Simulation summary

Task: estimate the r²SCAN result for the nickel self-interstitial in rhombohedral Co₃Nb₃Ni₁₇P₆ [R3m, no. 160].
Answer: binding energy for single-Ni insertion -1.69 eV, ΔV_rel(Ni_i) 7.6 Å3 and net spin moment change of the simulation cell after inserting one nickel atom 4.7 μ_B